Computed values

We ran DFT-r2SCAN on BaPd6As2 in P4/mmm and found that its free-carrier plasma energy without interband screening is 3.35 eV, its minimum principal-axis bare plasma energy ħω_p,min is 2.76 eV, its first (lowest) plasmon energy is 20.00 eV, its plasmonic figure of merit −ε′/ε″ at 633 nm is 0.28, its αs (opaque sample) is 40 % and its T_vis of a 10 nm film is 25 %. We ran r2SCAN+rVV10 on ordered Ba0.8Sr0.2S in No. 71 and found that its one-dimensional r.m.s. amplitude of vibration of barium atoms at 298 K is 0.096 Å, its one-dimensional r.m.s. amplitude of vibration of strontium atoms at 298 K is 0.101 Å and its one-dimensional r.m.s. amplitude of vibration of sulfur atoms at 298 K is 0.102 Å. When AgInSeS in No. 9 is calculated with r2SCAN + SOC (remark: The undoped crystal's own electrons and holes change the coefficient by 10 μV/K or more up to 10¹⁹ per cm³ at 900 K, and the second set's often at heavier doping and lower temperature too. Those values, of which some even have their sign reversed, hang on the gap, and on giving electrons and holes the same relaxation time. r2SCAN usually makes a gap too narrow. HSE06 gives these bands a gap of 1.22 eV), the Seebeck coefficient S (undoped, DOS scattering, 600 K) is -534 uV/K and the Seebeck coefficient S (undoped, DOS scattering, 900 K) is -343 uV/K. We ran HISS on Au2AgZn in No. 123 (under 16 GPa) (remark: without LO-TO splitting) and found that its highest optical phonon frequency at Γ is 213 cm⁻¹. When La2NiPt in No. 11 is calculated with DFT-r2SCAN, the heat of formation is -0.76 eV/atom. When In2Ga5Sb7 in No. 160 is calculated with MACE-MPA-0 (machine-learned potential), the wavenumber of the lowest-lying optical phonon at the Brillouin zone centre (negative if imaginary) is 22.45 cm⁻¹. When Hf2N2Se in P63/mmc is calculated with DFT-HSE06, the heat of formation is -1.87 eV/atom. We ran r2SCAN+rVV10 on Rb3BiPu3Se8 in No. 12 and found that its formation energy relative to the convex hull is 11 meV atom⁻¹, its cohesive energy is 4.05 eV/atom, its density is 6.10 g/cc and its formation energy with SOC is -1.510 eV/atom.